Computed values

1. Pd4Ag3Hg in C2/m, #12: r2SCAN ρ 12.07 g cm⁻³, decomposition energy ΔEd (compound minus competing phases) 23 meV atom⁻¹, cohesive energy of the solid 3.29 eV/atom, DOS at the Fermi level 0.41 per eV per atom
2. Bi2AlS4I in C2/m, #12: PBEsol ρ 5.722 g cm⁻³, mean nearest-neighbour distance 2.597 angstrom, unit-cell edge length a 11.96 angstrom, cell length b 3.807 angstrom, lattice constant c 10.00 angstrom, cell angle beta (conventional cell) 116.8 degrees